Sr2Fe2F10·H2O (space group Cmce)
functional: r²SCAN+U
avg. Bader charge (Sr): 1.75 e
avg. Bader charge (Fe): 2.14 e
avg. Bader charge (O): -1.26 e
avg. Bader charge (H): 0.67 e
avg. Bader charge (F): -0.79 e